We ran r2SCAN with spin–orbit coupling on CdGeAsP (Cc, monoclinic) (remark: The undoped crystal's own electrons and holes change the coefficient by 10 μV/K or more up to 10¹⁸ per cm³ at 900 K, and the second set's often at heavier doping and lower temperature too. Those values hang on the gap, and on giving electrons and holes the same relaxation time. r2SCAN usually makes a gap too narrow. HSE06 gives these bands a gap of 1.06 eV) and found that its Seebeck coefficient S of the undoped material in its most conductive direction at 600 K is -312 uV/K, its Seebeck coefficient S of the undoped material in its most conductive direction at 900 K is -233 uV/K, its Seebeck coefficient α without doping (second most conductive axis, T = 600 K) is -376 uV/K, its Seebeck coefficient α without doping (second most conductive axis, T = 900 K) is -256 uV/K, its thermopower S at 600 K (undoped, direction of third-highest electrical conductivity) is -395 uV/K and its thermopower S at 900 K (undoped, direction of third-highest electrical conductivity) is -247 uV/K.
When ErOCl (R-3m) is calculated with r2SCAN+rVV10, the B_0 is 46 GPa.
We ran MACE-MPA-0 (machine-learned potential) on MnCoPd2Ge8 (I4mm, tetragonal) (remark: not the ground state) and found that its atomic volume is 16.9 A^3/atom.
We ran DFT (r2SCAN) on Ba3Au2Zn (Pnma, orthorhombic) and found that its formation energy per atom is -0.58 eV per atom.
We ran r2SCAN+U on a neutral O vacancy in Pb2Mn2CrO9 (P-1, triclinic) and found that its change in total cell magnetization due to one vacancy is 2 μB.
When Cs2MoIO4F5 (Cmc21, orthorhombic) is calculated with DFT (r2SCAN), the absolute value of the nuclear quadrupole coupling constant of molybdenum is 10.2 MHz, the highest pure quadrupole resonance frequency of molybdenum is 2.92 MHz, the electric field gradient V_zz at I is -72.7 ×10²¹ V/m², the asymmetry parameter η of the I EFG tensor is 0.52, the absolute value of the nuclear quadrupole coupling constant of iodine is 1209 MHz and the highest pure quadrupole resonance frequency of iodine is 346 MHz.
We ran DFT (r2SCAN) on Sr2PtAuP2 (P-6m2) and found that its optical dielectric constant (real part, 633 nm) is 4.4 and its absorptive part ε_2 of the complex permittivity for 633 nm light is 7.6.
When La5Ag2C2 (Pbam) is calculated with DFT (r2SCAN), the plasma energy is 1.75 eV, the RMS Fermi velocity is 2.00 ×10⁵ m/s, the figure of merit ρ_0λ is 36.3 ×10⁻¹⁶ Ω m², the minimum plasma energy ħω_p is 1.68 eV, the ω_p,max is 1.84 eV and the resistivity scaling figure of merit ρλ for the best axis is 33.3 ×10⁻¹⁶ Ω m².
We ran r2SCAN+rVV10 with HSE06 band edges on orthorhombic YCrO3(100) on tetragonal CuAlS2(110) and found that its valence band step from CuAlS2 to YCrO3 is -1.34 eV and its conduction band step from CuAlS2 to YCrO3 is -0.04 eV.
We ran r2SCAN+rVV10 with HSE06 band edges on C at the As position in Sr3As4 (Fdd2, orthorhombic) (16b site (0.09, 0.5, 0.0)) and found that its number of unpaired electrons (q = +1) is 0.00, its number of unpaired electrons (q = 0) is 1 and its number of unpaired electrons (q = -1) is 0.00.
We ran DFT (r2SCAN) on the (1 1 1) face of MnIrBe2 (Fm-3m, cubic) and found that its E_vac − E_F is 4.03 eV.
When SrWF5 (C2/c) is calculated with r2SCAN+U, the root-mean-square displacement of fluorine atoms along a at 298 K is 0.167 Å, the r.m.s. amplitude of vibration of fluorine parallel to the b axis at 298 K is 0.172 Å and the u_rms of F along c at 298 K is 0.182 Å.
When TlV3O8 (P21/m, monoclinic) is calculated with DFT (r2SCAN), the magnetic moment is 0.00 μ_B/atom.
When Ca2LaAsO6 (P21/c, monoclinic) is calculated with hybrid DFT (HSE06), the calculated lowest direct band-gap energy E_dir is 5.184 eV.
When Sr3Mg2Li2As4 (P-3m1) is calculated with PET-OMat-S+D3(BJ) (machine-learned potential), the polycrystalline shear modulus in the Voigt-Reuss-Hill approximation is 36.97 GPa, the Hill Young's modulus E_H is 87.92 GPa, the C11 is 100.5 GPa, the C12 is 22.54 GPa, the C13 is 26.97 GPa and the C33 is 73.33 GPa.
We ran r2SCAN+rVV10 on the (0 0 1) face of HfSiTe (P4/nmm, tetragonal) (outermost layer Te, subsurface Hf) and found that its energy per unit area to cleave the crystal is 28.6 meV Å⁻² and its direction-averaged surface stress (tensile positive) is 0.2 N/m.
We ran DFT (r2SCAN) on Ba2Ag7In12 (P-6, hexagonal) and found that its occupation n_5p per Ba atom is 6.0, its Ba 5p-band center vs. E_F (occupied states) is -13.97 eV, its occupation n_4d per Ag atom is 9.8, its Ag 4d-band center vs. E_F (occupied states) is -5.29 eV, its occupation n_5s per In atom is 1.3 and its In 5s-band center vs. E_F (occupied states) is -5.30 eV.
We ran DFT (r2SCAN) on ZnSc2GeO6 (R3, rhombohedral) and found that its powder SHG coefficient is 2.31 pm/V, its largest second-harmonic generation d coefficient for all-parallel polarisations is 3.16 pm/V and its nonlinear optical Miller delta δ_M is 0.066 pm/V.
We ran WC on CSe2 (P-3m1) (remark: doubtful: it includes the strain energy of another functional's geometry) and found that its energy relative to the Pbcn phase is 411.0 meV atom⁻¹.
We ran r2SCAN+rVV10 on RbTl4Br2Cl3 (Immm, orthorhombic) and found that its electric field gradient V_zz at Rb is -0.162 ×10²¹ V/m², its asymmetry parameter η of the Rb EFG tensor is 0.53, its absolute value of the nuclear quadrupole coupling constant of rubidium is 0.522 MHz, its highest pure quadrupole resonance frequency of rubidium is 0.273 MHz, its electric field gradient V_zz at Br is 0.62 ×10²¹ V/m² and its asymmetry parameter η of the Br EFG tensor is 0.75.
We ran DFT (r2SCAN) on La5Ir2Ge (I4/mcm, tetragonal) and found that its lanthanum 5d density of states at the Fermi energy per eV per lanthanum atom is 0.87, its lanthanum 4f density of states at the Fermi energy per eV per lanthanum atom is 0.093, its iridium 5d density of states at the Fermi energy per eV per iridium atom is 0.27, its germanium 4s density of states at the Fermi energy per eV per germanium atom is 0.033 and its germanium 4p density of states at the Fermi energy per eV per germanium atom is 0.25.
When NiRu3Ga4 (Pmmm, orthorhombic) is calculated with DFT (r2SCAN), the average atomic basin volume of nickel from Bader analysis is 12.3 Å³, the average atomic basin volume of ruthenium from Bader analysis is 16.2 Å³ and the average atomic basin volume of gallium from Bader analysis is 11.0 Å³.
We ran r2SCAN+rVV10 on ordered Cs0.5K0.5Se0.5S0.5 (P3m1, trigonal) and found that its minimum Se–S interatomic distance is 2.28 Å, its minimum K–S interatomic distance is 3.20 Å and its minimum Cs–S interatomic distance is 3.56 Å.
We ran r2SCAN+rVV10 on Ba3NBr3 (C2/m, monoclinic) and found that its effective electron mass in the a direction is 0.38 m_0, its electron effective mass perpendicular to the ab plane is 0.41 m_0 and its effective electron mass in the b direction is 0.43 m_0.